DFT results

Formula; Symmetry; System; Method; Remark; Result
LiCoAlF₆; P4₂nm, No. 102; -; r2SCAN+U; -; formation energy -3.23 eV/atom
BaPd(PO₄)₂; C2/m, No. 12; -; hybrid DFT (HSE06); -; "electronic permittivity 3.76; refractive index 1.94; birefringence 0.172; reflectance below the gap 0.102; electronic polarisability 18.4 Å³ per formula unit"
Y₄ZnGa₃; Imm2, No. 44; -; DFT (r2SCAN); -; "states at the Fermi level per eV per atom of its element (Y 4d) 0.81; states at the Fermi level per eV per atom of its element (Zn 3d) 0.015; states at the Fermi level per eV per atom of its element (Ga 4s) 0.009; states at the Fermi level per eV per atom of its element (Ga 4p) 0.31"
Mg8PdAu2; C2/m; -; DFT (r2SCAN); metallic, and in good metals electrons carry most of the heat; "bulk over shear modulus 2.25; longitudinal sound speed 4.24 km/s; transverse sound speed 2.24 km/s; mean sound speed 2.51 km/s; Debye temperature 278 K; minimum lattice thermal conductivity 0.68 W/(m K)"
CsInSnCl₆; P312, No. 149; -; r2SCAN+rVV10; -; "band centre from the valence band top (filled shells, Sn 5s) -4.19 eV; electrons per atom (filled shells, Sn 5p) 1.3; electrons per atom (filled shells, Cl 3p) 5.5; band centre from the valence band top (filled shells, Cl 3p) -2.38 eV"
Sc₄Ni₂ZnGa; R3̄m, No. 166; -; DFT (r2SCAN); -; formation energy -0.50 eV/atom
CuMg₄O₅; C2, No. 5; -; r2SCAN+U; -; "density 4.27 g/cm³; energy above competing phases 20 meV/atom"
Ga₅Sb₃Te₃; Pmm2, No. 25; -; DFT (PBEsol); -; calculated band gap 0.00 eV
TlNbO3; Fd-3m; -; hybrid DFT (HSE06); -; calculated band gap 1.08 eV
CaLa₅P₆; C2/m, No. 12; -; r2SCAN+rVV10; -; "permittivity at 633 nm (ε1) 5.5; permittivity at 633 nm (ε2) 6.3"
Mg₄(CN₂)N₂; Pnma, No. 62; (102) slab, N (out of MgCN₅) termination above C (out of MgC), Mg (out of MgC), Mg, MgN, MgCN₄ (out of MgCN₅) and 2 N; DFT (r2SCAN); -; work function 3.83 eV
melt-quenched amorphous TiO₂-TeO₂ (49 mol% TeO₂, balance TiO₂); -; -; r2SCAN+rVV10; "a learned potential made the glass; this method failed its lab check; its conductivities tend to be low"; "Allen-Feldman thermal conductivity (100 K) 0.354 W/(m K); Allen-Feldman thermal conductivity (150 K) 0.491 W/(m K); Allen-Feldman thermal conductivity (200 K) 0.592 W/(m K); Allen-Feldman thermal conductivity (250 K) 0.665 W/(m K); Allen-Feldman thermal conductivity (400 K) 0.786 W/(m K); Allen-Feldman thermal conductivity (500 K) 0.825 W/(m K)"
BaYAgO₃; P2₁/m, No. 11; -; DFT (r2SCAN); -; "elastic constant (C11) 111 GPa; elastic constant (C12) 65.2 GPa; elastic constant (C13) 83.4 GPa; elastic constant (C22) 138 GPa; elastic constant (C23) 61.9 GPa; elastic constant (C33) 164 GPa"
Fm-3m ZrN(100) on Fm-3m RbF(100); -; -; r2SCAN+rVV10 with HSE06 band edges; this method failed a lab check: a barrier's change between two metals on one substrate; "electron barrier 0.259 eV; hole barrier 7.48 eV"
BaSbAsO6; P312; -; OFR2; -; formation energy -1.88 eV/atom
Hf₂ZrN₄; I4̄2d, No. 122; -; DFT (r2SCAN); -; formation energy -1.77 eV/atom
c-Zr3N4; I-43d; -; DFT (r2SCAN); -; mean electron effective mass 0.43 m_e
Nb₆RhIr; Pm3̄, No. 200; -; DFT (r2SCAN); -; "mean Bader basin volume (Nb) 15.2 Å³; mean Bader basin volume (Rh) 21.4 Å³; mean Bader basin volume (Ir) 23.9 Å³"
Ba₂Pd₄Zn₃Sn; P4̄m2, No. 115; -; DFT (r2SCAN); -; "field gradient Vzz (Ba) 2.47 ×10²¹ V/m²; field gradient's asymmetry (Ba) 0.74; quadrupole coupling size (Ba) 14.1 MHz; highest NQR line (Ba) 7.65 MHz; field gradient Vzz (Sn) -9.02 ×10²¹ V/m²; field gradient's asymmetry (Sn) 0.00"
Mg₂InSbN₄; Pmn2₁, No. 31; n-type conduction; r2SCAN+SOC; -; "highest power factor over relaxation time (300 K) 1.7 ×10¹⁰ W/(m K² s); highest power factor over relaxation time (600 K) 4.6 ×10¹⁰ W/(m K² s); highest power factor over relaxation time (900 K) 8.2 ×10¹⁰ W/(m K² s)"
aluminum arsenide (110)/gallium phosphide (110); -; -; r2SCAN+rVV10 with HSE06 band edges; -; valence offset (film less substrate) 0.03 eV
Mg2RhIr2Zn5; P4/mbm; -; DFT (r2SCAN); -; "absorption of a small sphere in water (400 to 700 nm) 18 μm²/μm³; absorption of a small sphere in water (700 to 1350 nm) 7.2 μm²/μm³"
interfacial hydrogen interstitial in the TiN(001)/InP(001) contact; -; 1.43×10¹⁴ cm⁻²; hybrid DFT (HSE06); "the Fermi level reaches a band edge; a coarse k-mesh; an idealized interface; the same calculation in r2SCAN failed its lab check on Si and Ge"; shift of the electron barrier (doped less clean) 0.37 eV
HfVAl; Amm2; -; DFT (r2SCAN); -; resistivity times mean free path along worst axis 55.4 ×10⁻¹⁶ Ω m²
In₂Cu₃SnSb₃; Cm, No. 8; ε_[010] = +1.5%, uniaxial; DFT (PBEsol); doubtful; "density of states within about 0.2 eV of the Fermi level 0.446 states/eV per atom; energy relative to the unstrained cell 0.445 meV/atom"
Sc6MgMn2; Immm; -; DFT (r2SCAN); -; "states at the Fermi level per eV per atom of its element (Sc 3d) 0.96; states at the Fermi level per eV per atom of its element (Mn 3d) 0.52"
IrCr2SbO8; Cmmm; +1.5% uniaxial strain along [001]; CHGNet 0.3.0 (machine-learned potential); -; "energy relative to the unstrained cell 1.803 meV/atom; uniaxial stress, positive in tension 3.561 GPa"
K₂AuH₃; C2/c, No. 15; -; DFT (r2SCAN); -; "field gradient Vzz (K) 2.17 ×10²¹ V/m²; field gradient's asymmetry (K) 0.18; quadrupole coupling size (K) 3.16 MHz; highest NQR line (K) 1.59 MHz"
Ca2Pd2Si; C2/c; -; DFT (r2SCAN); -; "unscreened plasma energy of free electrons 3.44 eV; least unscreened plasma energy over polarisations 2.02 eV; lowest plasmon 11.47 eV; plasmonic quality −ε1/ε2 at 633 nm 0.24; sunlight absorbed by an opaque piece 42 %; daylight through a 10 nm film 33 %"
Ag2MnSiS4; I-4; -; DFT (r2SCAN); -; volume 21.4 Å³/atom
Ba₂OS; Pmn2₁, No. 31; -; r2SCAN and r2SCAN+rVV10; -; static dielectric constant 17.0
Co19Ir5; R-3m; (0001) surface, slab: large; DFT (r2SCAN); -; "adsorption energy of H by r2SCAN -0.30 eV; adsorption energy of S by r2SCAN -1.24 eV; adsorption energy of H less that of S by r2SCAN 0.95 eV"